First-principles data

Task: estimate the r²SCAN+rVV10 result for stannite copper cadmium tin sulfide (space group #121).
Answer: unit cell volume (Z = 2) 334.6 Å³

Q: What does BLYP give for LiPd₂ (space group #227)?
A: The unit cell volume (24 atoms) is 428.4 Å³.

Task: estimate the r²SCAN+rVV10 result for SrPt₂Cd₄ (space group #136).
Answer: unit cell volume (Z = 2) 301.4 Å³ and volume per atom 21.53 Å³

Q: What does PET-OMat-S (machine-learned potential) give for YZnSn (space group Imma)?
A: The unit cell volume is 272.8 Å³, the number of atoms in the cell is 12 and the volume per atom is 22.73 Å³.

Q: What does GGA-PBEsol give for La₂Ni₈AlGa (space group #187)?
A: The unit cell volume is 173.3 Å³, the number of formula units Z is 1 and the volume per atom is 14.44 Å³.

Task: estimate the PBE+U result for Gd₈CoHg₃ (space group #186).
Answer: unit cell volume 667.2 Å³ and number of atoms in the cell 24

Task: estimate the PET-OMat-S (machine-learned potential) result for CoAl3 (space group P63/mmc).
Answer: unit cell volume (8 atoms) 113.2 Å³

Task: estimate the vdW-DF-C09 result for Pt3Ti2CuAl6 (space group Cmmm).
Answer: unit cell volume 352.9 Å³ and number of atoms in the cell 24